Computed values

At the r2SCAN meta-GGA level, amorphous Mg0.51Si0.49O1.49 (remark: a learned potential made the glass) shows a formation energy of -2.925 eV/atom. At the r2SCAN meta-GGA level, a (010)-oriented surface of BaNi2Si (space group Pmmn) (top layer Ni, then BaSi) shows a surface energy of 1.27 J/m². At the DFT (PBE) level, body-centered cubic Ba shows a lattice constant a of 5.019 Å. Experimentally, it has a = 5.023 Å (α, bcc, 298 K). According to r2SCAN+rVV10 shifted to the HSE06 gap, Cs3CuBr5 (space group Ibam) has a refractive index at long wavelengths of 1.79, an electronic permittivity of 3.21, a refractive index at 589 nm of 1.65, a birefringence at long wavelengths of 0.040, a birefringence at 589 nm of 0.233 and an onset of direct absorption at 1 per μm of 1.72 eV.